First-principles data

- chalcopyrite cadmium silicon arsenide [I4̄2d, No. 122]: HSE06 + spin-orbit coupling intrinsic carrier concentration ni at T = 900 K 1.8e+15 cm^-3
- La2Ir3CuGa4 [P-4m2]: r²SCAN unscreened Drude ħω_p 4.09 eV, minimum unscreened plasma energy over polarizations 2.60 eV, first (lowest) plasmon energy 13.99 eV, localised surface plasmon Q factor (−ε1/ε2) for 633 nm light 0.01, fraction of incident sunlight absorbed by an opaque specimen 39 %, fraction of daylight transmitted by a 10-nm-thick film 24 %